Calculated properties

Ba3B2N4 (space group P212121, no. 19); r²SCAN; isochoric heat capacity (50 K): 57.6 J/(mol K); isochoric heat capacity (100 K): 107.1 J/(mol K); isochoric heat capacity (200 K): 148.5 J/(mol K); isochoric heat capacity (298 K): 169.2 J/(mol K); isochoric heat capacity (600 K): 198.0 J/(mol K); isochoric heat capacity (1000 K): 212.4 J/(mol K)
HfMgO3 (space group R3c, no. 161); r²SCAN; isochoric heat capacity (50 K): 11.0 J/(mol K); isochoric heat capacity (100 K): 33.0 J/(mol K); isochoric heat capacity (200 K): 73.5 J/(mol K); isochoric heat capacity (298 K): 94.5 J/(mol K); isochoric heat capacity (600 K): 115.5 J/(mol K); isochoric heat capacity (1000 K): 121.5 J/(mol K)
SnSr5Se6 (space group C2/m, no. 12); r2SCAN+rVV10; isochoric heat capacity (50 K): 138 J/(mol K); isochoric heat capacity (100 K): 238 J/(mol K); isochoric heat capacity (200 K): 282 J/(mol K); isochoric heat capacity (298 K): 292 J/(mol K); isochoric heat capacity (600 K): 298 J/(mol K); isochoric heat capacity (1000 K): 299 J/(mol K)
Ga2BaGe2O8 (space group P21/c, no. 14); r²SCAN; isochoric heat capacity (50 K): 53 J/(mol K); isochoric heat capacity (100 K): 116 J/(mol K); isochoric heat capacity (200 K): 194 J/(mol K); isochoric heat capacity (298 K): 239 J/(mol K); isochoric heat capacity (600 K): 295 J/(mol K); isochoric heat capacity (1000 K): 313 J/(mol K)
CuRu3O12 (space group R3c); r²SCAN; isochoric heat capacity (50 K): 102 J/(mol K); isochoric heat capacity (100 K): 171 J/(mol K); isochoric heat capacity (200 K): 254 J/(mol K); isochoric heat capacity (298 K): 299 J/(mol K); isochoric heat capacity (600 K): 362 J/(mol K); isochoric heat capacity (1000 K): 384 J/(mol K)
Ta2MgO6 (space group Pbcn, no. 60); r²SCAN; isochoric heat capacity (50 K): 19.8 J/(mol K); isochoric heat capacity (100 K): 61.2 J/(mol K); isochoric heat capacity (200 K): 127.8 J/(mol K); isochoric heat capacity (298 K): 164.7 J/(mol K); isochoric heat capacity (600 K): 205.2 J/(mol K); isochoric heat capacity (1000 K): 216.9 J/(mol K)
SnRh2MgO6 (space group R3, no. 146); r²SCAN; isochoric heat capacity (50 K): 16 J/(mol K); isochoric heat capacity (100 K): 57 J/(mol K); isochoric heat capacity (200 K): 135 J/(mol K); isochoric heat capacity (298 K): 182 J/(mol K); isochoric heat capacity (600 K): 229 J/(mol K); isochoric heat capacity (1000 K): 242 J/(mol K)
stannite-type FeCu2GeSe4; r²SCAN; isochoric heat capacity (50 K): 67.2 J/(mol K); isochoric heat capacity (100 K): 132.8 J/(mol K); isochoric heat capacity (200 K): 177.6 J/(mol K); isochoric heat capacity (298 K): 188.8 J/(mol K); isochoric heat capacity (600 K): 196.8 J/(mol K); isochoric heat capacity (1000 K): 198.4 J/(mol K)